First-principles data

Q: What does DFT (PBEsol) give for W₂NbCN₂ [Pm, #6]?
A: The conventional cell volume (6 atoms) is 65.95 Å³.